compound; space group; method; density [g/cm³]; cohesive energy [eV/atom]
dipotassium cyanamide (K2CN2); #186; r²SCAN; 1.98; 4.30